First-principles data

DFT (r2SCAN) run on Sr4O(SeO3)Se2 (Pm) finished: valence-band separation Ev1 − Ev2 = 0.09 eV
DFT (r2SCAN) run on cesium bismuth double molybdate (P-3, no. 147) finished: valence-band separation Ev1 − Ev2 = 0.54 eV
DFT (r2SCAN) run on BiSb3O9 (P21/m) finished: valence-band separation Ev1 − Ev2 = 0.12 eV
DFT (r2SCAN) run on nadorite (PbSbO2Cl) finished: valence-band separation Ev1 − Ev2 = 1.21 eV